DFT results

Task: estimate the PBEsol result for BeZnS2 (P3m1) (+1% uniaxial strain along [0001]).
Answer: calculated band gap 2.89 eV

Q: What does HSE06 give for monoclinic WMo2S6 (Cm)?
A: The calculated band gap is 1.39 eV.